Calculated properties

Task: estimate the PBE0 result for 1T-hafnium ditelluride.
Answer: volume of the conventional unit cell 99.27 Å³ and number of formula units Z 1

Task: estimate the DFT (r2SCAN) result for α-Zr2N2S.
Answer: cell volume V (Z = 1) 73.00 Å³

Q: What does PET-MAD-S 1.6 (machine-learned potential) give for Al2InN3 (Immm, orthorhombic)?
A: The conventional cell volume is 117.0 Å³ and the number of formula units Z is 2.

Task: estimate the DFT (r2SCAN) result for Mg2Sc2Ag3Zn (P-4m2, tetragonal).
Answer: conventional cell volume (8 atoms) 148.5 Å³

Q: What does DFT (r2SCAN) give for La8Ag2Au (C2/m, monoclinic)?
A: The volume of the conventional unit cell is 701.4 Å³ and the number of atoms in the cell is 22.

Q: What does PET-OMat-S (machine-learned potential) give for HfPdTe2S2 (P2/m, monoclinic)?
A: The unit cell volume (Z = 1) is 146.1 Å³.

Task: estimate the DFT-LDA result for MgHgZnTe3 (P2, monoclinic).
Answer: unit-cell volume (6 atoms) 168.1 Å³

Task: estimate the DFT (r2SCAN) result for Ni2Pd6Au (C2/m, monoclinic).
Answer: unit cell volume 260.3 Å³, number of atoms in the cell 18 and volume per atom 14.46 Å³

Task: estimate the SevenNet-0+D3(BJ) (machine-learned potential) result for SrCaI4 (P2/m, monoclinic).
Answer: volume of the unit cell 249.4 Å³ and number of formula units Z 1

Q: What does SevenNet-0 (machine-learned potential) give for Pb4SSe2Te (Cmmm)?
A: The unit cell volume is 490.8 Å³ and the number of formula units Z is 2.

Task: estimate the DFT (PBEsol) result for LaIrS6 (R-3).
Answer: unit-cell volume (hexagonal axes, 24 atoms) 455.5 Å³ and volume per atom 18.98 Å³

Task: estimate the SevenNet-0 (machine-learned potential) result for Sn5Pb4Si (Cm, monoclinic).
Answer: unit-cell volume 754.1 Å³ and number of atoms in the cell 20